Calculated properties

Tl (0001) on top of CaF2 (110) by r²SCAN+rVV10 -> interface spacing 2.95 angstrom